Q: What does r²SCAN give for CaLi4P2 (No. 65)?
A: The optical reflectivity at a wavelength of 589 nm is 32.22 %, the refractive index n (λ = 589 nm) is 2.248, the k at 589 nm is 1.648, the refractive index n (λ = 193 nm) is 1.506 and the k at 193 nm is 1.612.

Task: estimate the LDA result for V5Ru (No. 65).
Answer: optical reflectivity at a wavelength of 589 nm 60.99 %, refractive index n (λ = 589 nm) 3.716, k at 589 nm 3.982, refractive index n (λ = 193 nm) 0.926 and k at 193 nm 2.559

Q: What does GGA-PBEsol give for WCoCu (No. 107)?
A: The optical reflectivity at a wavelength of 589 nm is 55.20 %, the refractive index n (λ = 589 nm) is 4.457 and the refractive index n (λ = 193 nm) is 1.393.

Q: What does HSE give for ordered Cd0.8Zn0.2O (No. 160) (at a pressure of 4 GPa)?
A: The optical reflectivity at a wavelength of 589 nm is 15.74 %, the refractive index n (λ = 589 nm) is 2.120, the k at 589 nm is 0.575, the refractive index n (λ = 193 nm) is 1.857 and the k at 193 nm is 0.505.

Q: What does GGA-PBEsol give for PdPt2AgO6 (No. 65) (+1.6% equibiaxial strain in (001))?
A: The optical reflectivity at a wavelength of 589 nm is 42.53 %, the refractive index n (λ = 589 nm) is 3.779, the k at 589 nm is 1.862, the refractive index n (λ = 193 nm) is 1.589 and the k at 193 nm is 1.448.

Q: What does GGA-PBEsol give for Rh4NiCu (No. 156)?
A: The optical reflectivity at a wavelength of 589 nm is 72.42 %, the refractive index n (λ = 589 nm) is 2.778, the k at 589 nm is 5.100, the refractive index n (λ = 193 nm) is 0.898 and the k at 193 nm is 2.037.

Q: What does r2SCAN-L give for HfSn2 (Cmcm)?
A: The optical reflectivity at a wavelength of 589 nm is 56.59 %, the refractive index n (λ = 589 nm) is 3.994, the k at 589 nm is 3.445, the refractive index n (λ = 193 nm) is 0.859 and the k at 193 nm is 2.762.

Q: What does r2SCAN-L give for TaGe2 (Pnma)?
A: The optical reflectivity at a wavelength of 589 nm is 41.97 %, the refractive index n (λ = 589 nm) is 4.025, the k at 589 nm is 1.579, the refractive index n (λ = 193 nm) is 1.635 and the k at 193 nm is 3.295.

Q: What does rev-vdW-DF2 give for MoVPtWSe8 (No. 3)?
A: The optical reflectivity at a wavelength of 589 nm is 41.54 %, the refractive index n (λ = 589 nm) is 3.410, the k at 589 nm is 1.971, the refractive index n (λ = 193 nm) is 1.558 and the k at 193 nm is 1.811.

As measured, MgSe (rock salt, Fm-3m) has a refractive index of 2.44 (at 589 nm).
Q: What does G0W0+BSE give for MgSe (No. 217)?
A: The optical reflectivity at a wavelength of 589 nm is 11.00 % and the refractive index n (λ = 589 nm) is 1.993.

Q: What does PBEsol+D3(BJ) give for CdPbSeTe (P4/nmm) (at 4 GPa) (remark: doubtful: the result may owe much to the strain of another method's geometry)?
A: The optical reflectivity at a wavelength of 589 nm is 59.22 %, the refractive index n (λ = 589 nm) is 5.079 and the k at 589 nm is 3.586.

Q: What does MS1 give for Al2Ga2N2PAs (Amm2) (1 + 1 superlattice)?
A: The optical reflectivity at a wavelength of 589 nm is 23.47 %, the refractive index n (λ = 589 nm) is 2.843, the k at 589 nm is 0.302 and the k at 193 nm is 2.410.